tetragonal N₄SrWZn₂ (I-42m), n-type conduction by HSE06 with spin–orbit coupling => Seebeck coefficient (1e+18 cm⁻³ doping, 300 K) -474 μV K⁻¹, Seebeck coefficient (1e+19 cm⁻³ doping, 300 K) -281 μV K⁻¹, Seebeck coefficient (1e+20 cm⁻³ doping, 300 K) -125 μV K⁻¹, Seebeck coefficient (1e+21 cm⁻³ doping, 300 K) -43 μV K⁻¹
Sr3Ni4As4 (Immm) by r2SCAN meta-GGA => partial DOS of Sr 4d states at EF per eV and Sr atom 0.29, partial DOS of Ni 3d states at EF per eV and Ni atom 0.88, partial DOS of As 4s states at EF per eV and As atom 0.036, partial DOS of As 4p states at EF per eV and As atom 0.46